DFT results

- C₆H₁₃ClN₂ (Cmc2₁, no. 36): r²SCAN+rVV10 density of states effective mass for electrons 2.2 m_0, Nc at room temperature 8.4e+19 cm^-3, spacing of the two lowest CBs 0.18 eV, hole mass 19 m_0, hole DOS mass mdh 18 m_0, Nv at room temperature 1.8e+21 cm^-3
- NpCl4F (I4/m): r²SCAN+rVV10 density of states effective mass for electrons 17 m_0, Nc at room temperature 1.8e+21 cm^-3, ΔE to next CB (same spin) 0.12 eV, hole mass 31 m_0, hole DOS mass mdh 17 m_0, Nv at room temperature 1.7e+21 cm^-3
- RbEu₂F₇ (Cmmm, no. 65): r2SCAN density of states effective mass for electrons 25 m_0, Nc at room temperature 3.2e+21 cm^-3, ΔE to next CB (same spin) 0.00 eV, ΔE from CBM to opposite-spin CBM 0.07 eV, hole DOS mass mdh 26 m_0, Nv at room temperature 3.4e+21 cm^-3
- K4Ta2O7 (C2/m): r2SCAN density of states effective mass for electrons 0.59 m_0, Nc at room temperature 1.1e+19 cm^-3, spacing of the two lowest CBs 1.10 eV, hole mass 6.3 m_0, hole DOS mass mdh 5.1 m_0, Nv at room temperature 2.9e+20 cm^-3
- TlV₂SbO₈ (Pnma, no. 62): r2SCAN density of states effective mass for electrons 6.4 m_0, Nc at room temperature 4e+20 cm^-3, spacing of the two lowest CBs 0.00 eV, hole mass 12 m_0, hole DOS mass mdh 20 m_0, Nv at room temperature 2.2e+21 cm^-3
- LiSmS₂ (R3̄m, no. 166): r2SCAN density of states effective mass for electrons 1.2 m_0, Nc at room temperature 3.2e+19 cm^-3, spacing of the two lowest CBs 3.11 eV, hole mass 0.96 m_0, hole DOS mass mdh 2.3 m_0, Nv at room temperature 8.5e+19 cm^-3
- Sm2Mo3O12 (C2/c): r2SCAN density of states effective mass for electrons 4.0 m_0, Nc at room temperature 2e+20 cm^-3, spacing of the two lowest CBs 0.00 eV, hole mass 10 m_0, hole DOS mass mdh 13 m_0, Nv at room temperature 1.1e+21 cm^-3
- Ra₂NpAmO₆ (Fm3̄m, no. 225): r2SCAN density of states effective mass for electrons 6.9 m_0, Nc at room temperature 4.6e+20 cm^-3, ΔE to next CB (same spin) 0.08 eV, hole mass 3.0 m_0, hole DOS mass mdh 4.1 m_0, Nv at room temperature 2.1e+20 cm^-3
- beta-manganese(II) pyrovanadate (C2/m, no. 12): r²SCAN+U density of states effective mass for electrons 3.6 m_0, Nc at room temperature 1.7e+20 cm^-3, ΔE to next CB (same spin) 0.11 eV, ΔE from CBM to opposite-spin CBM 0.34 eV, hole mass 1.8 m_0, hole DOS mass mdh 2.9 m_0
- Ag2TaNbO6 (P4/mmm): r2SCAN density of states effective mass for electrons 1.3 m_0, Nc at room temperature 3.6e+19 cm^-3, spacing of the two lowest CBs 0.27 eV, hole mass 1.9 m_0, hole DOS mass mdh 4.1 m_0, Nv at room temperature 2e+20 cm^-3
- CeTiO₄ (P2/c, no. 13): r2SCAN density of states effective mass for electrons 12 m_0, Nc at room temperature 1.1e+21 cm^-3, spacing of the two lowest CBs 0.00 eV, hole mass 1.6 m_0, hole DOS mass mdh 2.7 m_0, Nv at room temperature 1.1e+20 cm^-3
- ordered ZnSn₀.₅Ge₀.₅N₂ (Pmn2₁, no. 31): r2SCAN density of states effective mass for electrons 0.14 m_0, Nc at room temperature 1.3e+18 cm^-3, spacing of the two lowest CBs 2.16 eV, hole mass 0.89 m_0, hole DOS mass mdh 1.4 m_0, Nv at room temperature 4.3e+19 cm^-3